DFT results

Within HSE06 with spin–orbit coupling, positive charge carriers (holes) in Ca3Al2Ge2 (Immm, No. 71) is found to have a thermopower at 600 K for a doping level of 1e+18 cm⁻³ of -2 μV K⁻¹, a thermopower at 600 K for a doping level of 1e+19 cm⁻³ of -2 μV K⁻¹, a thermopower at 600 K for a doping level of 1e+20 cm⁻³ of -2 μV K⁻¹ and a thermopower at 600 K for a doping level of 1e+21 cm⁻³ of -6 μV K⁻¹.
Within r²SCAN+rVV10, RbP15 (P-1, No. 2) is found to have a m*_DOS,h of 4.8 m_e, an effective density of states at the valence band edge at 300 K of 2.7e+20 cm⁻³ and a ΔE(VB1–VB2) of 0.07 eV.
K3Ca2NbO6 (C2/m, No. 12) was studied in hybrid DFT (HSE06), where its theoretical energy band gap equals 5.23 eV.
Within DFT (r2SCAN), the (110) face of Pd16S7 (I-43m, No. 217) (outermost layer Pd4S3, subsurface Pd) is found to have a WF of 5.36 eV.
Within DFT (r2SCAN), the (20-1) surface of CrV2S4 (C2/m) (ending in S over VS) is found to have a sphere-integrated magnetisation of the outermost vanadium atoms of 1.65 Bohr magnetons and a sphere-integrated magnetisation of the outermost chromium atoms of 2.69 Bohr magnetons.
VPd2Pt4 (C2/m, No. 12) was studied in DFT (r2SCAN), where its density of states at the Fermi level with spin-orbit coupling equals 0.91 per eV per atom.
KLiBiF6 (P-31c, No. 163) was studied in r²SCAN shifted to the HSE06 gap, where its refractive index at 589 nm (E ⊥ c) equals 1.57 and its real part of the refractive index for E ∥ c at 589 nm equals 1.53.
Within DFT (r2SCAN), molybdenum dinitride (P6_3/mmc, No. 194) (at 300 K) is found to have a lattice thermal conductivity κL in the a direction of 120 W m-1 K-1, a κL,b of 120 W m-1 K-1 and a c-axis lattice thermal conductivity of 140 W m-1 K-1.